First-principles data

Formula; Symmetry; Theory; Result
tetragonal LaGe2 (lanthanum digermanide); No. 139; DFT (r2SCAN); "unit cell volume 163.0 Å³; number of formula units Z 2"
orthorhombic iron nickel boride FeNiB2; No. 31; DFT (PBE); "unit cell volume 63.33 Å³; number of atoms in the cell 8"
monoclinic bismuth manganese titanium oxide Bi2MnTiO6; No. 6; r2SCAN+U; "unit cell volume 144.6 Å³; number of atoms in the cell 10"
triclinic CdHgSe3TeZn2; No. 1; BEEF-vdW; "unit cell volume 231.1 Å³; number of formula units Z 1; volume per atom 28.89 Å³"
Y4PdPtAl2; Pmm2; PET-OMat-S (machine-learned potential); "unit cell volume 189.6 Å³; number of formula units Z 1"
orthorhombic sodium beryllium germanide Na2BeGe3; No. 51; r2SCAN+rVV10; "unit cell volume (12 atoms) 253.9 Å³; volume per atom 21.16 Å³"
KSrMoN3; Cc; BEEF-vdW; unit cell volume (Z = 4) 480.0 Å³
triclinic C18H12N4; No. 2; r2SCAN+rVV10; unit cell volume (Z = 1) 354.6 Å³
YScGe; I4/mmm; DFT (PBEsol); "unit cell volume (Z = 4) 270.4 Å³; volume per atom 22.53 Å³"
rhombohedral intermetallic La3PtPd8; No. 166; hybrid DFT (HSE06); "unit cell volume (hexagonal axes) 693.5 Å³; number of atoms in the cell 36"
trigonal HgSeTeZn; No. 156; DFT (PBEsol); "unit cell volume 113.0 Å³; number of atoms in the cell 4"
tetragonal intermetallic Zr4TiMn7V4; No. 107; MACE-MPA-0 (machine-learned potential); "unit cell volume 460.3 Å³; number of atoms in the cell 32; volume per atom 14.38 Å³"
Ti4AlN3; P63/mmc; DFT (r2SCAN); unit cell volume (16 atoms) 180.0 Å³
orthorhombic BaCoFO4P; No. 19; r2SCAN+U; unit cell volume (32 atoms) 423.4 Å³
orthorhombic intermetallic RuCu; No. 65; DFT (PBEsol); "unit cell volume 51.27 Å³; number of formula units Z 2; volume per atom 12.82 Å³"
cubic boron monophosphide; -; mBEEF; unit cell volume (Z = 4) 92.11 Å³